crystal, space group, system, method, result
Al6As7Ga, "R3, no. 146", "point defect V_Al (q = 0) (site 2 of 2), 56-atom supercell", sX-LDA, computed width of the largest electronic gap close to EF 0.875 eV; M_tot per cell 3 Bohr magnetons; maximum site-projected spin moment 0.331 Bohr magnetons
Al3GePd3Pt, "R3, no. 146", -, r²SCAN, minimum palladium–germanium bond distance d_min 2.57 Å; minimum platinum–germanium bond distance d_min 2.57 Å; minimum palladium–aluminum bond distance d_min 2.59 Å
C18H14O2S2, "P-1, no. 2", under 4 GPa pressure, HSE06+D3(BJ), computed smallest direct gap 1.465 eV
MnFeSi, P-62m, -, r²SCAN, "resistivity × MFP, worst axis 29.1 ×10⁻¹⁶ Ω m²; transport spin polarisation 69 %"